trigonal Zr3Ta3C4Ge2 (#156); DFT-LDA; cell volume V 202.3 Å³; number of atoms in the cell 12
tetragonal RhPdBi (#129); DFT (PBEsol); unit cell volume 110.1 Å³; number of atoms in the cell 6; volume per atom 18.35 Å³
Hf2NiGe (P21/m); r2SCAN meta-GGA; cell volume (Z = 2) 138.4 Å³
rhombohedral ReSSe (#160); rev-vdW-DF2; unit cell volume (hexagonal axes, 9 atoms) 169.0 Å³
orthorhombic Pb2MnO3 (#71); DFT (PBEsol) (remark: not the ground state); unit-cell volume (12 atoms) 181.5 Å³
tetragonal PdCuSn (#139); DFT (PBEsol); cell volume V (12 atoms) 195.8 Å³
cubic Co (cobalt) (#225); r2SCAN meta-GGA; unit cell volume 43.44 Å³; number of atoms in the cell 4; volume per atom 10.86 Å³
monoclinic Y3ScGaInN6 (#8); DFT (PBEsol); unit cell volume (Z = 2) 308.0 Å³